First-principles data

Within DFT-PBEsol, monoclinic RbAuBr<sub>4</sub> (P2<sub>1</sub>/c, no. 14) is found to have a volume of the conventional unit cell (12 atoms) of 398.5 Å³.
triclinic KAgHg<sub>2</sub>Cl<sub>8</sub> (P-1, no. 2) was studied in r2SCAN+rVV10, where its volume of the conventional unit cell (Z = 1) equals 340.2 Å³.
Within DFT (LDA), cubic V<sub>2</sub>Rh (Fd-3m, no. 227) is found to have a volume of the conventional unit cell of 303.0 Å³ and a number of formula units Z of 8.
Within DFT-r2SCAN, Ta2W3 (R-3m) is found to have a volume of the conventional unit cell (hexagonal axes, Z = 3) of 249.4 Å³.
Within CHGNet 0.3.0 (machine-learned potential), L1₁-ordered PtCu is found to have a volume of the conventional unit cell (hexagonal axes, 6 atoms) of 84.06 Å³.
Within DFT-PBEsol, monoclinic W<sub>2</sub>Ga<sub>2</sub>Al<sub>7</sub> (C2/m, no. 12) is found to have a volume of the conventional unit cell (Z = 2) of 350.5 Å³ and a volume per atom of 15.93 Å³.
AgHg2GaSe2S2 (Cm) was studied in HISS, where its volume of the conventional unit cell equals 406.0 Å³ and its number of atoms in the cell equals 16.
Within r2SCAN+U, Li3Mn3Ti2O10 (C2/m) is found to have a volume of the conventional unit cell (36 atoms) of 377.3 Å³.